Computed values

We ran DFT-LDA on Al<sub>5</sub>N<sub>2</sub>P<sub>2</sub>As (R3m) and found that its volume of the conventional unit cell (hexagonal axes, Z = 3) is 483.1 Å³.
We ran r2SCAN meta-GGA on intermetallic Mn<sub>24</sub>Fe<sub>5</sub> (Fmm2) and found that its volume of the conventional unit cell is 1586 Å³, its number of atoms in the cell is 116 and its volume per atom is 13.67 Å³.
We ran DFT (PBEsol) on Al<sub>4</sub>N<sub>3</sub>P (P-43m) and found that its volume of the conventional unit cell (8 atoms) is 100.9 Å³.
When SnP2Se2S4 (P1) is calculated with rev-vdW-DF2, the volume of the conventional unit cell (9 atoms) is 213.8 Å³.
When Ag2Sb2Se5S (Cm) is calculated with DFT (PBEsol), the volume of the conventional unit cell (20 atoms) is 525.2 Å³.
We ran r2SCAN meta-GGA on intermetallic YTi<sub>2</sub>Ga<sub>4</sub> (I4/mmm) and found that its volume of the conventional unit cell is 247.5 Å³, its number of atoms in the cell is 14 and its volume per atom is 17.68 Å³.
When sodium magnesium arsenide (NaMgAs) (P-6m2) is calculated with mBEEF, the volume of the conventional unit cell is 75.83 Å³, the number of atoms in the cell is 3 and the volume per atom is 25.28 Å³.
We ran r2SCAN meta-GGA on cobalt gallium carbide (Co<sub>3</sub>GaC) (Pm-3m) and found that its volume of the conventional unit cell (Z = 1) is 50.45 Å³.
When RbAgPo (P4/nmm) is calculated with DFT (PBEsol), the volume of the conventional unit cell (6 atoms) is 202.8 Å³ and the volume per atom is 33.80 Å³.
When intermetallic Hf<sub>2</sub>Mn<sub>2</sub>Al<sub>3</sub> (P6/mmm) is calculated with DFT (PBEsol) (remark: not the ground state), the volume of the conventional unit cell is 110.2 Å³, the number of formula units Z is 1 and the volume per atom is 15.74 Å³.
We ran r2SCAN meta-GGA on intermetallic Nd<sub>4</sub>PdGa<sub>6</sub>Al<sub>6</sub> (Im-3m) and found that its volume of the conventional unit cell is 668.1 Å³ and its number of formula units Z is 2.
When TaSe2 (Fd-3m) is calculated with r2SCAN meta-GGA, the volume of the conventional unit cell is 1075 Å³ and the number of atoms in the cell is 48.
We ran r2SCAN meta-GGA on mercury zinc tin phosphide (HgZnSn<sub>2</sub>P<sub>4</sub>) (I-4) and found that its volume of the conventional unit cell is 383.5 Å³ and its number of formula units Z is 2.
We ran HSE06 hybrid DFT on Na<sub>11</sub>LiNb<sub>4</sub>O<sub>15</sub>(O<sub>2</sub>) (Cm) and found that its volume of the conventional unit cell (Z = 2) is 807.2 Å³.
We ran r2SCAN meta-GGA on lithium copper hydride (Li<sub>2</sub>CuH<sub>2</sub>) (I4/mmm) and found that its volume of the conventional unit cell is 87.70 Å³ and its number of atoms in the cell is 10.
When calcium manganese nitride (CaMnN<sub>2</sub>) (P2<sub>1</sub>/c) is calculated with DFT (PBEsol), the volume of the conventional unit cell is 205.4 Å³ and the number of atoms in the cell is 16.
When zinc-blende cadmium(II) sulfide (F-43m) is calculated with PET-OMat-S (machine-learned potential), the volume of the conventional unit cell (8 atoms) is 209.2 Å³.
We ran DFT (PBE) on Ga<sub>4</sub>N<sub>3</sub>P (P3m1) and found that its volume of the conventional unit cell is 110.3 Å³ and its number of atoms in the cell is 8.
When BN (P63/mmc) is calculated with rVV10, the volume of the conventional unit cell (Z = 2) is 36.67 Å³.
When rock-salt EuS (Fm-3m) is calculated with PBEsol, at 300 K with vibrations, on the crystal relaxed again in that, the volume of the conventional unit cell is 190.6 Å³ and the number of atoms in the cell is 8.
We ran OFR2 on lead bismuth oxide (Pb<sub>3</sub>BiO<sub>6</sub>) (R-3) and found that its volume of the conventional unit cell (hexagonal axes) is 475.3 Å³, its number of formula units Z is 3 and its volume per atom is 15.84 Å³.
We ran r²SCAN+rVV10 on intermetallic LiPd<sub>2</sub>Ni<sub>9</sub> (P-3m1) and found that its volume of the conventional unit cell (12 atoms) is 135.5 Å³ and its volume per atom is 11.29 Å³.
We ran HSE06 hybrid DFT on In3Al2P5 (C2) and found that its volume of the conventional unit cell is 467.3 Å³ and its number of formula units Z is 2.
We ran TM on La6Pb3O2 (I4/mmm) and found that its volume of the conventional unit cell (Z = 2) is 639.9 Å³.